Within HSE06, Se on S's site in ZrP2S6 (P42/m) (site 4j at 0.18 0.84 0) is found to have a transition level ε(2+/0) measured from the VBM of 0.11 eV and a transition level ε(2+/0) measured down from the CBM of 2.39 eV.

Within PET-OMat-S+D3(BJ) (machine-learned potential), monoclinic HfSnSSe₃ (Cm, No. 8) is found to have an E_f of -0.94 eV per atom.

Within r²SCAN+U, triclinic FeSn(BO₃)₂ (P-1, No. 2) is found to have a √⟨u²⟩ per Cartesian component for Fe at 298 K of 0.071 Å, a √⟨u²⟩ per Cartesian component for Sn at 298 K of 0.059 Å, a √⟨u²⟩ per Cartesian component for B at 298 K of 0.069 Å and a √⟨u²⟩ per Cartesian component for O at 298 K of 0.076 Å.

anti-rutile Ti₂N (at 600 K) was studied in r²SCAN, where its median mean free path of heat-carrying phonons equals 37 nm, its thermal-conductivity-weighted median phonon group velocity equals 3.9 km s⁻¹ and its median lifetime of the phonons responsible for heat conduction equals 9.8 ps.

Within r²SCAN, calcite-type InBO₃ is found to have a hole effective mass in the ab plane of 1.4 m_e and a mh* (∥ c) of 4.0 m_e.

A (11-20) slab of trigonal Ag₃Cu₂Al₃ (P3m1, No. 156) (7.1 Å film) was studied in MS-B86bl, where its density of states N(E) averaged over approximately EF ± 0.2 eV equals 0.311 states/eV per atom.

Within r²SCAN with spin–orbit coupling, rhombohedral KAtBr₂ (R-3m, No. 166) is found to have an Eg (r2SCAN+SOC) of 1.35 eV.

Within r²SCAN+rVV10, the (110) surface of AsTe3 (Ia-3d) is found to have a WF of 4.68 eV.

hexagonal ordered ScSb₀.₅As₀.₅ (P6₃/mmc, No. 194) was studied in r²SCAN, where its shortest Sc–As bond length equals 2.76 Å and its shortest Sc–Sb bond length equals 2.94 Å.

trigonal TlPt₂S₃ (P-3m1, No. 164) was studied in r²SCAN with spin–orbit coupling (remark: The undoped crystal's own electrons and holes change the coefficient by 10 μV/K or more up to 10¹⁹ per cm³ at 900 K, and the second set's often at heavier doping and lower temperature too. Those values hang on the gap, and on giving electrons and holes the same relaxation time. r2SCAN usually makes a gap too narrow. HSE06 gives these bands a gap of 1.51 eV), where its undoped electrical conductivity over relaxation time at 600 K equals 0.00068 ×10¹⁸ per Ω m s and its undoped electrical conductivity over relaxation time at 900 K equals 0.036 ×10¹⁸ per Ω m s.

Within r²SCAN, Sc8GeAs5 (I-4) is found to have an on-site magnetic moment m_Ge of -0.06 Bohr magnetons.

Within r²SCAN+rVV10 with HSE06 band edges, rhombohedral Bi₂Se₃(0001) covered by orthorhombic Fe₃Al₂Si₄(010) (remark: this method failed a lab check: a barrier's change between two metals on one substrate) is found to have a hole injection barrier of 1.00 eV.

Within r²SCAN, orthorhombic Y₃AgN (Imma, No. 74) is found to have an ωp of 2.46 eV, an rms electron group velocity at EF of 2.52 ×10⁵ m/s, a ρλ of 22.5 ×10⁻¹⁶ Ω m², a smallest principal plasma frequency of 2.21 eV, a maximum Drude plasma frequency of 2.61 eV and a product of bulk resistivity and mean free path (ρ0λ) along the optimal axis of 19.3 ×10⁻¹⁶ Ω m².

Within r²SCAN, cubic MgS₂ (Pa-3, No. 205) is found to have an arithmetic mean of the Voigt and Reuss shear moduli of 42.71 GPa, an isotropic Young's modulus in the Voigt–Reuss–Hill (VRH) scheme of 105.8 GPa, a C11 of 126.5 GPa, a C12 of 38.06 GPa and a C44 of 41.72 GPa.

CsCl-type SmCd (Pm-3m) was studied in r²SCAN, where its 11 component of the elastic stiffness tensor in Voigt notation equals 70.0 GPa, its 12 component of the elastic stiffness tensor in Voigt notation equals 49.4 GPa and its 44 component of the elastic stiffness tensor in Voigt notation equals 36.9 GPa.

Within r²SCAN, tetragonal ordered Hf₀.₂₅Ti₀.₇₅Fe (P4/mmm, No. 123) is found to have an avg. Bader charge (Hf) of 1.29 e, an avg. Bader charge (Ti) of 1.32 e and an avg. Bader charge (Fe) of -1.31 e.